First-principles data

With r²SCAN, we obtain for SrLa2H4O2 (I4/mmm) a volume of the unit cell of 294.1 Å³ and a number of atoms in the cell of 18.

Calculations on CaMgSn (P63mc) with PET-OMAD-S (machine-learned potential) yield a unit-cell volume (Z = 2) of 155.6 Å³.

With PET-OMat-S (machine-learned potential), we obtain for Cs4TlCl5 (I4) a conventional cell volume of 851.6 Å³ and a number of atoms in the cell of 20.

Calculations on Cs4SSe (R-3m) with GGA-PBEsol yield a unit cell volume (hexagonal axes) of 811.7 Å³, a number of formula units Z of 3 and a volume per atom of 45.09 Å³.

Calculations on CrNiAg2 (Pma2) with r²SCAN yield a volume of the conventional unit cell (48 atoms) of 703.7 Å³ and a volume per atom of 14.66 Å³.

Calculations on Hg2SnGeP4 (I-4) with HSE yield a cell volume V (16 atoms) of 381.3 Å³.

Calculations on Y4Al5Si2 (P2/m) with r²SCAN yield a volume of the conventional unit cell of 237.4 Å³ and a number of atoms in the cell of 11.

Calculations on Cd2SSe (Pmn2_1) with Stillinger-Weber (force field) yield a unit cell volume of 209.8 Å³ and a number of atoms in the cell of 8.

With r²SCAN+rVV10, we obtain for TaNS (P63mc) a cell volume of 96.90 Å³ and a number of atoms in the cell of 6.

Calculations on PtAgBi2 (P-3m1) with PET-OMAD-S (machine-learned potential) yield a unit-cell volume of 95.30 Å³, a number of atoms in the cell of 4 and a volume per atom of 23.82 Å³.

Calculations on Fe3Ir2PdNi6 (Pmm2) with GGA-PBEsol yield a unit cell volume (12 atoms) of 140.3 Å³.

Calculations on Ru3Bi5 (P-3) with r²SCAN+rVV10 yield a unit cell volume of 2206 Å³ and a number of formula units Z of 10.